Computed values

Task: estimate the rev-vdW-DF2 result for Nb2C (#164).
Answer: unit cell volume (Z = 1) 42.05 Å³ and volume per atom 14.02 Å³